DFT results

When the Y–F complex (Y_Hf–F_i) in monoclinic hafnium oxide [P2_1/c] is calculated with HSE06 (remark: Y_Hf–F_i(0) can rearrange into a lower defect; the host may rearrange around Y_Hf–F_i(0); Y_Hf–F_i can rearrange into a lower defect; the host may rearrange around F_i(0); F_i can rearrange into a lower defect), the pairing energy for neutral defects (positive = bound) is 0.89 eV.
When a vacancy of Ti next to interstitial H in anatase TiO2 [I41/amd] is calculated with HSE06, the pairing energy for Fermi level at the conduction band minimum (positive = bound) is 1.13 eV.
We ran HSE06 on Hf on In's site next to W on In's site in bixbyite In2O3 [Ia-3] (remark: Hf_In–W_In(+4) may not be converged) and found that its pairing energy for Fermi level at the host's own trapped hole's level (positive = bound) is -0.93 eV and its pairing energy for Fermi level in the middle of the gap (positive = bound) is -0.93 eV.
When the P–vacancy complex (P_Si–V_Si) in zircon-type ZrSiO4 is calculated with HSE06 (remark: P_Si–v_Si(+1) can rearrange into a lower defect; the host may rearrange around P_Si–v_Si(+1); P_Si–v_Si can rearrange into a lower defect; v_Si(0) can rearrange into a lower defect; the host may rearrange around v_Si(0); v_Si can rearrange into a lower defect), the pairing energy for (P_Si–V_Si)⁺ from P_Si⁺ + V_Si⁰ (positive = bound) is -0.28 eV.
When Mg on Si's site next to Mg on Si's site in β-Si3N4 [P63/m] is calculated with r2SCAN (remark: the host may rearrange around Mg_Si–Mg_Si(0)), the pairing energy for (Mg_Si–Mg_Si)⁰ from Mg_Si⁰ + Mg_Si⁰ (positive = bound) is 0.83 eV.
When C on Si's site next to F on O's site in α-quartz SiO2 [P3221] is calculated with HSE06, the pairing energy for (C_Si–F_O)⁺ from C_Si⁰ + F_O⁺ (positive = bound) is 2.11 eV and the pairing energy for (C_Si–F_O)⁻ from C_Si⁰ + F_O⁻ (positive = bound) is 0.93 eV.
When the Cu–Zn complex (Cu_Zn–Zn_i) in zinc oxide is calculated with HSE06, the pairing energy for (Cu_Zn–Zn_i)⁺ from Cu_Zn⁰ + Zn_i²⁺ + e⁻ (positive = bound) is 2.53 eV.
We ran HSE06 on N on O's site next to Zn on Al's site in alpha-Al2O3 [R-3c] (remark: N_O–Zn_Al(+4) may not be converged; N_O(+4) may not be converged) and found that its pairing energy for Fermi level at the valence band maximum (positive = bound) is 1.49 eV.
We ran PBE0 on the La–La complex (La_Hf–La_Hf) in HZO [Pc] (an ordered alloy) (remark: the host may rearrange around La_Hf–La_Hf(0); La_Hf–La_Hf can rearrange into a lower defect) and found that its pairing energy for (La_Hf–La_Hf)⁰ from La_Hf⁰ + La_Hf⁰ (positive = bound) is 0.54 eV.
We ran HSE06 on the Ga–Ga complex (Ga_Zr–Ga_Zr) in monoclinic zirconia and found that its pairing energy for Fermi level in the middle of the gap (positive = bound) is 0.04 eV and its pairing energy for neutral defects (positive = bound) is 1.60 eV.
We ran r2SCAN on the Cd–Zn complex (Cd_Ga–Zn_Ga) in gallium nitride and found that its pairing energy for (Cd_Ga–Zn_Ga)⁰ from Cd_Ga⁰ + Zn_Ga⁰ (positive = bound) is 0.21 eV, its pairing energy for (Cd_Ga–Zn_Ga)⁻ from Cd_Ga⁰ + Zn_Ga⁻ (positive = bound) is 0.20 eV and its pairing energy for (Cd_Ga–Zn_Ga)²⁻ from Cd_Ga⁻ + Zn_Ga⁻ (positive = bound) is -0.49 eV.
When the Be–S complex (Be_Al–S_N) in aluminum nitride is calculated with PBE0, the pairing energy for (Be_Al–S_N)⁺ from Be_Al⁰ + S_N⁺ (positive = bound) is 0.77 eV and the pairing energy for (Be_Al–S_N)⁰ from Be_Al⁻ + S_N⁺ (positive = bound) is 1.48 eV.
When the Al–Si complex (Al_Y–Si_Y) in cubic yttrium oxide [Ia-3] is calculated with HSE06, the pairing energy for (Al_Y–Si_Y)²⁺ from Al_Y⁺ + Si_Y⁺ (positive = bound) is 0.83 eV, the pairing energy for (Al_Y–Si_Y)⁺ from Al_Y⁰ + Si_Y⁺ (positive = bound) is 0.69 eV and the pairing energy for (Al_Y–Si_Y)⁻ from Al_Y⁰ + Si_Y⁻ (positive = bound) is 0.46 eV.
When the Al–Sb complex (Al_Si–Sb_Si) in silicon is calculated with r2SCAN, the pairing energy for (Al_Si–Sb_Si)⁰ from Al_Si⁻ + Sb_Si⁺ (positive = bound) is 0.63 eV.
We ran HSE06 on the Ga–N complex (Ga_Zn–N_O) in IGZO [P2/m] (an ordered alloy) and found that its pairing energy for (Ga_Zn–N_O)⁺ from Ga_Zn⁺ + N_O⁰ (positive = bound) is 0.13 eV and its pairing energy for (Ga_Zn–N_O)⁰ from Ga_Zn⁺ + N_O⁻ (positive = bound) is 0.87 eV.
When the vacancy–H complex (V_Ga–H_i) in beta-gallium oxide is calculated with HSE06 (remark: v_Ga–H_i can rearrange into a lower defect; the host may rearrange around v_Ga(-2); v_Ga can rearrange into a lower defect), the pairing energy for Fermi level in the middle of the gap (positive = bound) is 2.30 eV.